DFT results

Q: What does r²SCAN give for β-barium aluminum pentafluoride?
A: The hole effective mass along the a axis is 2.3 mₑ.

Task: estimate the r²SCAN result for BiGaSeO6 (space group P-31c, no. 163).
Answer: mh (∥ ab) 0.75 mₑ and m*h,∥c 0.48 mₑ

Q: What does r2SCAN+rVV10 give for ZnCl2 (space group Pna21)?
A: The hole effective mass along the a axis is 2.0 mₑ, the m*h,∥c is 2.9 mₑ and the mh* (∥ b) is 3.2 mₑ.

Q: What does r2SCAN+rVV10 give for K4HCl2F (space group P2/m)?
A: The mh* (∥ b) is 2.7 mₑ and the hole effective mass at 15 degrees from the crystallographic c direction is 26 mₑ.